Tl2HfSe3 (P21/m, monoclinic)
functional: r2SCAN+rVV10
S_vib at 50 K: 67.2 J/(mol K)
S_vib at 100 K: 139.2 J/(mol K)
S_vib at 200 K: 231.6 J/(mol K)
S_vib at 298 K: 289.2 J/(mol K)
S_vib at 600 K: 392.4 J/(mol K)
S_vib at 1000 K: 468.6 J/(mol K)